We ran DFT-r2SCAN on V2GaC (R3m, rhombohedral) and found that its density of states within about 0.2 eV of the Fermi level is 0.526 states/eV per atom, its mean Fermi velocity is 3.262 10⁵ m/s, its Drude plasma energy (mean over directions) is 4.052 eV, its Drude plasma energy (in the basal plane) is 4.726 eV, its Drude plasma energy (along c) is 2.142 eV and its resistivity times mean free path, ρλ (mean over directions) is 12.25 10⁻¹⁶ Ω m². We ran WC on TaMoSi2C4 (P3m1, trigonal) (at a pressure of 4 GPa) and found that its density of states within about 0.2 eV of the Fermi level is 0.393 states/eV per atom. When the (010) surface of La3RuSn (P21/m) (3.6 Å film) is calculated with HISS, the density of states within about 0.2 eV of the Fermi level is 1.060 states/eV per atom. We ran r2SCAN+SOC on BaAuAgGe2 (I-4m2, tetragonal) and found that its density of states within about 0.2 eV of the Fermi level is 0.348 states/eV per atom. When Ti2Ru2NiCuAl2 (P-4m2, tetragonal) is calculated with MS-PBEl, the density of states within about 0.2 eV of the Fermi level is 0.677 states/eV per atom. We ran BEEF-vdW on the (100) face of TaNb6Ru7 (C2/m, monoclinic) (9.2 Å thick film) and found that its density of states within about 0.2 eV of the Fermi level is 0.919 states/eV per atom. We ran DFT-r2SCAN on Lu2SbO2 (I4/mmm) and found that its density of states within about 0.2 eV of the Fermi level is 0.116 states/eV per atom, its Drude plasma energy (mean over directions) is 4.995 eV, its Drude plasma energy (in the basal plane) is 6.113 eV, its Drude plasma energy (along c) is 0.332 eV, its resistivity times mean free path, ρλ (mean over directions) is 24.13 10⁻¹⁶ Ω m² and its resistivity times mean free path, ρλ (in the basal plane) is 16.11 10⁻¹⁶ Ω m². We ran MS-PBEl on Ag2Cu3 (R-3m, rhombohedral) and found that its density of states within about 0.2 eV of the Fermi level is 0.289 states/eV per atom. When La3AuGa2 (P4/mmm, tetragonal) is calculated with DFT-HSE06, the density of states within about 0.2 eV of the Fermi level is 0.709 states/eV per atom. We ran r2SCAN+D3(BJ) on EuRuAs (P4/nmm, tetragonal) and found that its density of states within about 0.2 eV of the Fermi level is 0.778 states/eV per atom, its spin polarisation near the Fermi level is 40.77 %, its shear modulus (Hill average) is 52.19 GPa, its Young's modulus (Hill average) is 128.0 GPa, its elastic constant C11 is 179.9 GPa and its elastic constant C12 is 60.72 GPa. We ran DFT-r2SCAN on Sc2PBi (P6_3/mmc, hexagonal) (+1% (11-20) biaxial strain) and found that its density of states within about 0.2 eV of the Fermi level is 0.457 states/eV per atom, its energy relative to the unstrained cell is 1.910 meV/atom and its mean in-plane stress, positive in tension is 1.227 GPa. We ran DFT-r2SCAN on CeAuGe (P6_3mc, hexagonal) (-0.8% (11-20) biaxial strain) (remark: doubtful: the average over energy may be far from the value at the Fermi level itself, and can even change the other way) and found that its density of states within about 0.2 eV of the Fermi level is 2.706 states/eV per atom. When monoclinic NbTe2 (C2/m, monoclinic) (uniaxially strained by +0.75% along [010]) is calculated with TASK, the density of states within about 0.2 eV of the Fermi level is 0.390 states/eV per atom. When BaAlCuAs2 (I-4m2) is calculated with r2SCAN+SOC, the density of states within about 0.2 eV of the Fermi level is 0.039 states/eV per atom. When the (110) face of Y2ZnAl (Fm-3m, cubic) (5.0 Å thick film) is calculated with r2SCAN+D3(BJ)-ATM+SOC, the density of states within about 0.2 eV of the Fermi level is 0.951 states/eV per atom. We ran DFT-r2SCAN on SrCu2 (P6/mmm, hexagonal) (at the lattice parameters of SrZn2) and found that its density of states within about 0.2 eV of the Fermi level is 0.379 states/eV per atom, its mean Fermi velocity is 7.319 10⁵ m/s, its Drude plasma energy (mean over directions) is 5.059 eV, its Drude plasma energy (in the basal plane) is 5.463 eV, its Drude plasma energy (along c) is 4.134 eV and its resistivity times mean free path, ρλ (mean over directions) is 15.86 10⁻¹⁶ Ω m². We ran DFT-HSE06 on Ta3Ru (Immm) and found that its density of states within about 0.2 eV of the Fermi level is 0.366 states/eV per atom and its mean Fermi velocity is 6.274 10⁵ m/s. When a film, in (001) orientation, of Au2Ag3Zn6 (~10 Å thick, indexed on the ordered crystal's axes, outermost Au replaced by Hg) is calculated with DFT (LDA) (remark: doubtful), the density of states within about 0.2 eV of the Fermi level is 0.352 states/eV per atom. We ran DFT-PBEsol on Pd2Pt4Ge3 (Amm2, orthorhombic) (+2% strain along the [010] axis, no transverse cell relaxation) and found that its density of states within about 0.2 eV of the Fermi level is 0.229 states/eV per atom, its energy relative to the unstrained cell is 4.316 meV/atom and its uniaxial stress, positive in tension is 4.661 GPa. When Rh3NiGa2 (P-3m1) (-2% uniaxial strain along [1-100]) is calculated with DFT-PBEsol, the density of states within about 0.2 eV of the Fermi level is 0.906 states/eV per atom, the spin polarisation near the Fermi level is -23.87 %, the largest spin moment on one atom is 0.494 μB, the energy relative to the unstrained cell is 3.315 meV/atom and the uniaxial stress, positive in tension is -4.233 GPa. We ran DFT-PBEsol on the (11-20) face of MgNi4P2 (R-3m, rhombohedral) (9.4 Å thick film) and found that its density of states within about 0.2 eV of the Fermi level is 0.682 states/eV per atom. We ran DFT-PBEsol on TiCr5Ga2 (P-4m2) (+3% uniaxial strain along [100]) and found that its density of states within about 0.2 eV of the Fermi level is 0.778 states/eV per atom, its energy relative to the unstrained cell is 9.707 meV/atom and its uniaxial stress, positive in tension is 8.568 GPa. When Ru2PtPd (P4/mmm, tetragonal) (at the lattice parameters of Fe2PtPd) is calculated with DFT-r2SCAN, the density of states within about 0.2 eV of the Fermi level is 1.312 states/eV per atom and the mean Fermi velocity is 4.246 10⁵ m/s. We ran WC on Ta3Ni (Pm-3n, cubic) (at the lattice parameters of Ta3Pd) and found that its density of states within about 0.2 eV of the Fermi level is 1.024 states/eV per atom and its largest spin moment on one atom is 0.000 μB.